Simulation summary

r2SCAN meta-GGA gives Fe3Pt4Ag [P4/mmm, tetragonal] a max. atomic moment of 3.33 μ_B, a spontaneous magnetization of 1.11 T, a magnitude of the spin polarisation of the Fermi-level density of states of 52 % and an energetic preference for ferromagnetism over the lowest-lying alternative ordering of 5 meV per magnetic atom. r2SCAN meta-GGA predicts that ScAu [P21/m, monoclinic] has a bulk elastic modulus of 102 GPa.